We ran HSE06+D3 on AuBO2 in C2/c and found that its cell volume V is 214.6 Å³ and its number of formula units Z is 4.
We ran GFN1-xTB (tight binding) on SnSi2 in P3m1 and found that its unit-cell volume (12 atoms) is 304.2 Å³ and its volume per atom is 25.35 Å³.